Crystal  Space group  Theory  Plasma energy [eV]  RMS Fermi velocity [×10⁵ m/s]  ρ0 × λ [×10⁻¹⁶ Ω m²]  Minimum plasma frequency [eV]  Maximum plasma energy ħω_p [eV]  Product of bulk resistivity and mean free path (ρ0λ) along the optimal axis [×10⁻¹⁶ Ω m²]
Ga5RhLa  P4/mmm  r²SCAN  4.96  7.71  16.2  4.06  5.35  14.0
Hf5Ge2Sb2  Cmce  r²SCAN  2.17  3.24  36.2  1.83  2.37  29.8
GaZn3Mg  P21/m  r²SCAN  5.34  9.33  17.6  4.59  5.70  15.3
Ir5Fe  P4/mmm  r²SCAN  6.06  4.90  7.21  4.47  6.72  6.08